DFT results

According to r²SCAN shifted to the HSE06 gap, AgMg2GaS4 (space group I-42m) has a refractive index extrapolated to infinite wavelength of 2.17, an optical permittivity ε_opt of 4.71, a refractive index n (λ = 589 nm) of 2.26, a long-wavelength Δn of 0.037, a Δn at 589 nm of 0.046 and an Abbe number (ν_d) of 18.
According to r²SCAN+U shifted to the HSE06 gap, BaHgNiF6 (space group P-31c) has a refractive index extrapolated to infinite wavelength of 1.55, an optical permittivity ε_opt of 2.40, a refractive index n (λ = 589 nm) of 1.57, a long-wavelength Δn of 0.029, a Δn at 589 nm of 0.033 and an Abbe number (ν_d) of 48.
At the r²SCAN shifted to the HSE06 gap + SOC level, PbBrCl (space group R-3m) shows a refractive index extrapolated to infinite wavelength of 2.17, an optical permittivity ε_opt of 4.69, a refractive index n (λ = 589 nm) of 2.28, a long-wavelength Δn of 0.124, a Δn at 589 nm of 0.146 and an Abbe number (ν_d) of 13.
At the r²SCAN+rVV10 shifted to the HSE06 gap level, Ca2TeS (space group R-3m) shows a refractive index extrapolated to infinite wavelength of 2.33, an optical permittivity ε_opt of 5.41, a refractive index n (λ = 589 nm) of 2.47, a long-wavelength Δn of 0.005, a Δn at 589 nm of 0.008 and a direct absorption onset at α = 1 μm⁻¹ of 3.11 eV.
At the r²SCAN+U+rVV10 shifted to the HSE06 gap level, MnBrF (space group P2_1/m) shows a refractive index extrapolated to infinite wavelength of 1.77, an optical permittivity ε_opt of 3.14, a refractive index n (λ = 589 nm) of 1.80, a long-wavelength Δn of 0.042, a Δn at 589 nm of 0.047 and an Abbe number (ν_d) of 36.
At the r²SCAN shifted to the HSE06 gap level, defect chalcopyrite ZnGa2Se4 shows a refractive index extrapolated to infinite wavelength of 2.57, an optical permittivity ε_opt of 6.62, a refractive index n (λ = 589 nm) of 2.78, a long-wavelength Δn of 0.007, a Δn at 589 nm of 0.011 and a direct absorption onset at α = 1 μm⁻¹ of 2.55 eV.
At the r²SCAN shifted to the HSE06 gap level, LiH2PO4 (space group Pna21) shows a refractive index extrapolated to infinite wavelength of 1.50, an optical permittivity ε_opt of 2.25, a refractive index n (λ = 589 nm) of 1.51, a long-wavelength Δn of 0.032, a Δn at 589 nm of 0.033 and an Abbe number (ν_d) of 89.
At the r²SCAN shifted to the HSE06 gap level, La3AuSiS7 (space group P63) shows a refractive index extrapolated to infinite wavelength of 2.57, an optical permittivity ε_opt of 6.61, a refractive index n (λ = 589 nm) of 2.74, a long-wavelength Δn of 0.056, a Δn at 589 nm of 0.057 and a direct absorption onset at α = 1 μm⁻¹ of 3.09 eV.
According to r²SCAN shifted to the HSE06 gap, Na3PdIn3O8 (space group R-3m) has a refractive index extrapolated to infinite wavelength of 2.00, an optical permittivity ε_opt of 3.98, a refractive index n (λ = 589 nm) of 2.06, a long-wavelength Δn of 0.164, a Δn at 589 nm of 0.188 and an Abbe number (ν_d) of 19.
At the r²SCAN+rVV10 shifted to the HSE06 gap level, C16H8F6O2 (space group P21/c) shows a refractive index extrapolated to infinite wavelength of 1.83, an optical permittivity ε_opt of 3.35, a refractive index n (λ = 589 nm) of 1.93, a long-wavelength Δn of 0.264, a Δn at 589 nm of 0.333 and an Abbe number (ν_d) of 9.0.
According to r²SCAN shifted to the HSE06 gap, CaFeOSe (space group Pnma) has a refractive index extrapolated to infinite wavelength of 2.19, an optical permittivity ε_opt of 4.79, a refractive index n (λ = 589 nm) of 2.28, a long-wavelength Δn of 0.118, a Δn at 589 nm of 0.152 and an Abbe number (ν_d) of 15.
At the r²SCAN shifted to the HSE06 gap level, KNaRe2O8 (space group C2/m) shows a refractive index extrapolated to infinite wavelength of 1.82, an optical permittivity ε_opt of 3.31, a refractive index n (λ = 589 nm) of 1.86, a long-wavelength Δn of 0.035, a Δn at 589 nm of 0.037 and an Abbe number (ν_d) of 32.
At the r²SCAN+rVV10 shifted to the HSE06 gap level, C8H16Ba2O14 (space group P-1) shows a refractive index extrapolated to infinite wavelength of 1.60, an optical permittivity ε_opt of 2.56, a refractive index n (λ = 589 nm) of 1.61, a long-wavelength Δn of 0.124, a Δn at 589 nm of 0.131 and an Abbe number (ν_d) of 63.
According to r²SCAN+U+rVV10 shifted to the HSE06 gap, K3NaFeCl6 (space group C2/m) has a refractive index extrapolated to infinite wavelength of 1.61, an optical permittivity ε_opt of 2.58, a refractive index n (λ = 589 nm) of 1.63, a long-wavelength Δn of 0.007, a Δn at 589 nm of 0.008 and an Abbe number (ν_d) of 41. Experiment gives K3NaFeCl6 (phase not stated) a refractive index of 1.589. Experiment gives K3NaFeCl6 (rinneite, R-3c) a size of the birefringence of 0.001 (single crystal, at 589 nm).
At the r²SCAN+rVV10 shifted to the HSE06 gap level, C17H13NO2 (space group P21) shows a refractive index extrapolated to infinite wavelength of 1.94, an optical permittivity ε_opt of 3.76, a refractive index n (λ = 589 nm) of 2.06, a long-wavelength Δn of 0.406, a Δn at 589 nm of 0.504 and an Abbe number (ν_d) of 6.8.
According to r²SCAN shifted to the HSE06 gap, Cs2AgGaF6 (space group Fm-3m) has a refractive index extrapolated to infinite wavelength of 1.57, an optical permittivity ε_opt of 2.46, a refractive index n (λ = 589 nm) of 1.58, an Abbe number (ν_d) of 76, a direct absorption onset at α = 1 μm⁻¹ of 6.30 eV and a calculated onset–gap separation (E_onset − E_gap) of 1.42 eV.
At the r²SCAN+rVV10 shifted to the HSE06 gap level, C12H14ClN5O2S (space group P-1) shows a refractive index extrapolated to infinite wavelength of 1.76, an optical permittivity ε_opt of 3.09, a refractive index n (λ = 589 nm) of 1.80, a long-wavelength Δn of 0.349, a Δn at 589 nm of 0.389 and an Abbe number (ν_d) of 26.